## NbTaSe (P4/nmm)
r²SCAN+SOC results
remark: doubtful: it includes the strain energy of another functional's geometry
ΔE_mix vs. P4/nmm Ta2Se and P4/nmm Nb2Se: -37.63 meV per atom